Simulation summary

Crystal; Space group; Case; Method; Result
CaGaTaO5; C2/c; electrons; r2SCAN + spin-orbit coupling; "thermoelectric power at 300 K and a carrier density of 1e+18 cm⁻³ -489 uV/K; thermoelectric power at 300 K and a carrier density of 1e+19 cm⁻³ -294 uV/K; thermoelectric power at 300 K and a carrier density of 1e+20 cm⁻³ -126 uV/K; thermoelectric power at 300 K and a carrier density of 1e+21 cm⁻³ -65 uV/K"
RbFe(SeO3)(SeO4); R-3m; -; HSE06; theoretical band gap 3.67 eV
Ho3Ag3Ga8; Immm; -; r2SCAN; "ε2 at 3 eV excluding the intraband (Drude) term 21; ε2 at 5 eV excluding the intraband (Drude) term 6.4"
CsRbGeCl4; I4mm; -; r2SCAN+rVV10; cell volume per atom 32.1 A^3/atom
YCuAuGe2; I-4m2; -; r2SCAN; "spectral reflectance R(λ) at 450 nm 49 %; spectral reflectance R(λ) at 550 nm 45 %; spectral reflectance R(λ) at 633 nm 50 %; spectral reflectance R(λ) at 650 nm 51 %"
KTl2TaSe4; I-42m; -; N12; cell volume per atom 31.6 A^3/atom
DyMgPd; P-62m; -; r2SCAN; "NN Mg–Pd separation 2.71 Å; NN Dy–Pd separation 3.01 Å"
Ni2Ga3 on InP(110); -; -; r2SCAN; interfacial energy 1.00 J m⁻²
Sc2MoO6; P42/mnm; (001) surface, against: CdTe; r2SCAN+rVV10; "surface IE (semilocal DFT) 4.64 eV; surface electron affinity (semilocal DFT) 2.50 eV"
NbCr2Si6; C222; -; r2SCAN; "Nb 4d contribution to N(EF) in states per eV per Nb atom 0.21; Cr 3d contribution to N(EF) in states per eV per Cr atom 0.42; Si 3p contribution to N(EF) in states per eV per Si atom 0.023"
Au8Zn2Si; Immm; -; r2SCAN; "NN Au–Si separation 2.46 Å; NN Au–Zn separation 2.71 Å; distance between nearest gold atoms 2.79 Å"
MnInSn; I4mm; -; PBEsol; "DOS near EF (about ±0.2 eV) 0.664 states/eV per atom; mean Fermi speed 5.080 10⁵ m/s; spin polarization P close to the Fermi level -26.83 %; highest spin moment of any atom 3.457 μ_B"